First-principles data

TaCoNi4 [P6/mmm] by r2SCAN meta-GGA → E_above_hull 139 meV per atom, crystal binding energy relative to isolated atoms 5.31 eV atom⁻¹, density of states at the Fermi energy 0.51 per eV per atom, band value of the electronic specific heat coefficient 7.20 mJ/(mol K²), volumetric mass density 11.41 g/cm³, formation enthalpy with spin-orbit coupling -0.099 eV atom⁻¹
Y2Rh3ZnSi4 [P-4m2] by r2SCAN meta-GGA → E_above_hull 73 meV per atom, crystal binding energy relative to isolated atoms 5.42 eV atom⁻¹, density of states at the Fermi energy 0.47 per eV per atom, band value of the electronic specific heat coefficient 11.2 mJ/(mol K²), volumetric mass density 6.64 g/cm³